Computed values

Hf3Pd2Cu (space group #123) | r2SCAN | interband imaginary permittivity ε″ at 3 eV 4.5 | interband imaginary permittivity ε″ at 5 eV 11
Ho5Eu3Rh2Cd2 (space group #216) | PBE+U | a-axis length 13.94 Å
TlNbH2Cl8 (space group #2) | r2SCAN+rVV10 | m*_DOS,h 5.0 m0 | N_v at 300 K 2.8e+20 cm^-3 | energy separation between the two highest valence bands 0.21 eV
Na2I3Br6 (space group #15) | r2SCAN+rVV10 | enthalpy of formation -0.65 eV atom⁻¹
Na2SnGeSe4 (space group #31) | r2SCAN+rVV10 | electric field gradient V_zz at Na -0.53 ×10²¹ V/m² | EFG asymmetry parameter η at the Na site 0.55 | magnitude of C_Q(Na) 1.34 MHz | highest nuclear quadrupole resonance frequency of sodium 0.702 MHz | electric field gradient V_zz at Sn -17.5 ×10²¹ V/m² | EFG asymmetry parameter η at the Sn site 0.43
Ba3Sn2Sb2 (space group #12) | r2SCAN+rVV10 | elastic stiffness constant C11 69.6 GPa | elastic stiffness constant C12 7.6 GPa | elastic stiffness constant C13 21.5 GPa | elastic stiffness constant C22 66.8 GPa | elastic stiffness constant C23 33.3 GPa | elastic stiffness constant C33 60.0 GPa
PtIrNi2Al4 (space group Amm2) | TM | density of electronic states g(E) within roughly 0.2 eV on either side of the Fermi level 0.367 states/eV per atom
Na2LiTaNb2O6 (space group #160), temperature: 300 | HSE06 | maximum directional lattice thermal conductivity κ_lat at T = 300 K (BTE with HSE06 force constants) 23.89 W/m-K | isotopically pure mean κ_L at 300 K (HSE06, BTE) 16.61 W/m-K | proportion of heat-carrying phonon scattering due to 4-phonon interactions at 300 K (Peierls-Boltzmann equation, HSE06 hybrid functional) 20.6 % | Λ at κ_cum/κ_L = 0.5 (HSE06 phonon BTE, 300 K) 29.4 nm | HSE06 lattice thermal conductivity in the a direction at 300 K from the phonon BTE 23.89 W/m-K | HSE06-BTE κ_l ∥ b at 300 K 23.89 W/m-K
C12H22BN (space group #4) | r2SCAN+rVV10 | electric field gradient V_zz at B 1.81 ×10²¹ V/m² | EFG asymmetry parameter η at the B site 0.07 | magnitude of C_Q(B) 1.77 MHz | highest nuclear quadrupole resonance frequency of boron 0.888 MHz | electric field gradient V_zz at N -4.97 ×10²¹ V/m² | EFG asymmetry parameter η at the N site 0.06
RhPTe (space group #14) | r2SCAN + spin-orbit coupling | SOC-induced valence-band spin splitting 0.00 meV | valence-band spin-splitting strength α_v 0.00 eV Å | spin-orbit-induced spin splitting in the conduction band 0.00 meV | conduction-band spin-splitting coefficient α 0.00 eV Å
Hf2GaSi (space group P21/m) | r2SCAN | bare plasma frequency ω_pl 3.94 eV | rms Fermi velocity ⟨v_F²⟩^(1/2) 5.33 ×10⁵ m/s | bulk resistivity × electron mean free path 17.4 ×10⁻¹⁶ Ω m² | ω_p,min 2.93 eV | ħω_p (max) 5.16 eV | resistivity–mean free path product along the best axis 10.1 ×10⁻¹⁶ Ω m²
ZrMoN2 (100) (space group #62), top layer Zr, then N, N and Mo | r2SCAN | work function Φ 3.59 eV